With r2SCAN, we obtain for Ca2ScTaN4 (P2/m) an average partial charge on calcium by Bader partitioning of 1.42 e, an average partial charge on scandium by Bader partitioning of 1.90 e, an average partial charge on tantalum by Bader partitioning of 2.56 e and an average partial charge on nitrogen by Bader partitioning of -1.82 e.

With r2SCAN+rVV10, we obtain for C2H2F3NO (P2_12_12_1) an average partial charge on carbon by Bader partitioning of 1.92 e, an average partial charge on hydrogen by Bader partitioning of 0.34 e, an average partial charge on oxygen by Bader partitioning of -1.24 e, an average partial charge on nitrogen by Bader partitioning of -1.28 e and an average partial charge on fluorine by Bader partitioning of -0.67 e.

With r2SCAN, we obtain for Sc4Ni2ZnGa (R-3m) an interband contribution to ε2 at 0.5 eV of 49, an interband contribution to ε2 at 0.75 eV of 15, an interband contribution to ε2 at 1 eV of 7.1, an interband contribution to ε2 at 1.25 eV of 5.5, an interband contribution to ε2 at 1.5 eV of 5.6 and an interband contribution to ε2 at 2 eV of 8.6.

Calculations on Zr3Ag2 (I4/mmm) with r2SCAN yield a 11 component of the elastic stiffness tensor in Voigt notation of 147 GPa, a 12 component of the elastic stiffness tensor in Voigt notation of 83.7 GPa, a 13 component of the elastic stiffness tensor in Voigt notation of 91.3 GPa, a 33 component of the elastic stiffness tensor in Voigt notation of 128 GPa, a 44 component of the elastic stiffness tensor in Voigt notation of 70.9 GPa and a 66 component of the elastic stiffness tensor in Voigt notation of 54.9 GPa.

Calculations on interstitial vanadium in LaV2O6(IO3) (Pbcm) with r2SCAN with HSE06 band edges (remark: further charges may be stable) yield an E(5+/4+) - E_VBM of 1.25 eV, an E_CBM - E(5+/4+) of 2.71 eV, an E(4+/2+) - E_VBM of 2.01 eV, an E_CBM - E(4+/2+) of 1.94 eV, an E(2+/+) - E_VBM of 2.22 eV and an E_CBM - E(2+/+) of 1.73 eV.

Calculations on Sr2Ni4GeP3 (P4mm) with r2SCAN yield a P 3p orbital occupancy per atom of 4.1 and a DOS-weighted average of E − EF over occupied P 3p states of -4.11 eV.

Calculations on Zr2PtNiSi4 (Pm) with PET-OMat-S (machine-learned potential) (remark: without LO-TO splitting) yield a highest optical phonon frequency at Γ of 363 cm^-1.

Calculations on Ta3B4 (Immm) (at 600 kelvin) with r2SCAN yield a wavenumber below which vibrational modes carry 50% of the heat current of 114 cm^-1 and a wavenumber below which vibrational modes carry 90% of the heat current of 180 cm^-1.

With vdW-DF3-opt2, we obtain for Al2Ti2S7 (P-3m1) a calculated electronic band gap of 0.0 eV.

With r2SCAN, we obtain for V(Sc)⁰ in Mg3ScNi4 (P4/mmm) (32-atom simulation cell) an average displacement of first-nearest-neighbor atoms away from the defect site of -0.051 Å and a max. displacement of host atoms of 0.107 Å.

Calculations on lithiotantite (LiTa3O8) with r2SCAN yield an electron Fröhlich parameter αe of 3.61, an electron polaron binding energy of 309 meV and an effective LO phonon energy ħω_LO of 81 meV.

With r2SCAN with HSE06 band edges, we obtain for Mg(In) in thortveitite-type indium disilicate (remark: further charges may be stable) a number of unpaired electrons (q = 0) of 1 and a number of unpaired electrons (q = -1) of 0.00.

With RPBE, we obtain for francisite (BiCu3O2(SeO3)2Cl) a formation energy per atom of -0.7 eV/atom.

With r2SCAN, we obtain for Pu4Sn3O4 (I4/mmm) an energy above the hull (EAH) of 0.0 meV atom⁻¹, an atomisation energy per atom of 5.38 eV/atom, a volumetric mass density of 10.15 g/cm^3 and a SOC-corrected formation energy of -2.279 eV/atom.

With r2SCAN, we obtain for TlVO2(SO4)·3H2O (P2_1) a max. EO coefficient rij of 7.89 pm/V, a maximum electro-optic figure of merit n³r of 41.0 pm/V and a maximum n³r/ε with ε along the applied field of 4.64 pm/V.

With r2SCAN, we obtain for ScVFe2 (P4/mmm) an average partial charge on scandium by Bader partitioning of 1.35 e, an average partial charge on vanadium by Bader partitioning of 0.76 e and an average partial charge on iron by Bader partitioning of -1.06 e.

Calculations on YScGe2O7 (C2) with r2SCAN yield a maximum longitudinal piezoelectric modulus e of 1.19 C m⁻², a maximum longitudinal piezoelectric coefficient d33* of 24.4 pC/N, a largest shear piezoelectric modulus d of 58.7 pC/N, a magnitude of the hydrostatic piezoelectric strain constant of 3.5 pC/N, a maximum longitudinal piezoelectric voltage coefficient g33* of 176 mV m/N and a (k_t²)_max of 7.6 %.

Calculations on scandium polonide (P6_3/mmc) with PBEsol yield a volumetric mass density of 7.83 g/cm^3, a decomposition energy (negative if stable) of -14 meV atom⁻¹ and a density of states at the Fermi level of 0.84 per eV per atom.

Calculations on FeNi14Sb (P4/mmm) with r2SCAN yield a spontaneous magnetization of 0.77 T and a DOS spin polarization at EF of -73 %.

With r2SCAN, we obtain for Mn5Ga6 (C2/m) a 46 component of the elastic stiffness tensor in Voigt notation of 12.3 GPa.

With r2SCAN+rVV10, we obtain for C15H19NO5 (P-1) an energy above the hull (EAH) of 244 meV atom⁻¹, an atomisation energy per atom of 4.72 eV/atom and a volumetric mass density of 1.43 g/cm^3.

Calculations on Ba2AgP2 (C2/m) with r2SCAN+rVV10 yield an energy above the hull (EAH) of 50 meV atom⁻¹, an atomisation energy per atom of 3.93 eV/atom and a volumetric mass density of 5.36 g/cm^3.

Calculations on Sc4RuZn3 (P4/mmm) with r2SCAN yield a PDOS(EF) of scandium 3d orbitals per eV per atom of Sc of 0.83, a PDOS(EF) of ruthenium 4d orbitals per eV per atom of Ru of 0.20 and a PDOS(EF) of zinc 3d orbitals per eV per atom of Zn of 0.017.

Calculations on conduction electrons in CaAg2GeSe4 (I222) with HSE06 with spin–orbit coupling yield a S (600 K, doping 1e+18 cm⁻³) of -450 μV/K, a S (600 K, doping 1e+19 cm⁻³) of -265 μV/K and a S (600 K, doping 1e+20 cm⁻³) of -123 μV/K.